{"formula": "a-Te63Sb19Si18", "xc": "r²SCAN+rVV10", "remark": "a learned potential made the glass", "optical dielectric constant": 12.1, "static dielectric constant": 22.8}